DFT results

[HSE06+SOC] GaSb/In0.625Ga0.375As0.4375Sb0.5625 interface grown on GaSb(001): band offset CBM(In0.625Ga0.375As0.4375Sb0.5625) − CBM(GaSb) = -0.578 eV, band offset VBM(GaSb) − VBM(In0.625Ga0.375As0.4375Sb0.5625) = 0.136 eV, calculated bandgap of GaSb = 0.589 eV, calculated bandgap of In0.625Ga0.375As0.4375Sb0.5625 = 0.147 eV